Calculated properties

With r2SCAN+D4, we obtain for trigonal HfSeS (No. 156) a minimum splitting between the top two valence bands near the VBM of 0.00 eV, a lowest hole effective mass in any crystal direction of 0.27 m_0, a hole effective mass in the heaviest direction of 4.26 m_0 and an energy separation to the next band at the valence band maximum of 0.00 eV.
Calculations on α-BiI (C2/m) with r2SCAN+D4 yield a minimum splitting between the top two valence bands near the VBM of 0.07 eV, a lowest hole effective mass in any crystal direction of 0.51 m_0, a hole effective mass in the heaviest direction of 35.43 m_0 and an energy separation to the next band at the valence band maximum of 0.10 eV.
Calculations on monoclinic RhI$_2$Br (No. 12) with r2SCAN+D4 yield a minimum splitting between the top two valence bands near the VBM of 0.12 eV, a lowest hole effective mass in any crystal direction of 2.37 m_0, a hole effective mass in the heaviest direction of 3.88 m_0, an energy separation to the next band at the valence band maximum of 0.38 eV, an average in-plane m$_h$* of 2.76 m_0 and an energy separation between the CBM and the opposite-spin conduction band edge of 0.00 eV.
Calculations on cubic La$_2$CuFeO$_6$ (No. 225) with r2SCAN+U yield a minimum splitting between the top two valence bands near the VBM of 0.00 eV, a lowest hole effective mass in any crystal direction of 0.44 m_0, a hole effective mass in the heaviest direction of 0.44 m_0 and an energy separation to the next band at the valence band maximum of 0.00 eV.
Calculations on monoclinic scandium oxyiodide (No. 12) with r2SCAN+D4 yield a minimum splitting between the top two valence bands near the VBM of 0.01 eV, a lowest hole effective mass in any crystal direction of 0.29 m_0, a hole effective mass in the heaviest direction of 39.28 m_0, an energy separation to the next band at the valence band maximum of 0.04 eV and an average in-plane m$_h$* of 0.53 m_0.
With r2SCAN+D4, we obtain for monoclinic AsTeI (No. 11) a minimum splitting between the top two valence bands near the VBM of 0.23 eV, a lowest hole effective mass in any crystal direction of 0.49 m_0, a hole effective mass in the heaviest direction of 2.32 m_0, an energy separation to the next band at the valence band maximum of 0.58 eV and an average effective mass of the heavier carrier of 0.84 m_0.
Calculations on Rb2MnVBr6 (P21/c) with r2SCAN+U+rVV10 yield a minimum splitting between the top two valence bands near the VBM of 0.00 eV, a lowest hole effective mass in any crystal direction of 4.67 m_0, a hole effective mass in the heaviest direction of 4.99 m_0 and an energy separation to the next band at the valence band maximum of 0.00 eV.
With r2SCAN+D4, we obtain for WMo2Se6 (P3m1) a minimum splitting between the top two valence bands near the VBM of 0.09 eV, a lowest hole effective mass in any crystal direction of 0.87 m_0, a hole effective mass in the heaviest direction of 2.01 m_0, an energy separation to the next band at the valence band maximum of 0.39 eV and a mean in-plane effective mass of electrons m$_e$* of 0.68 m_0.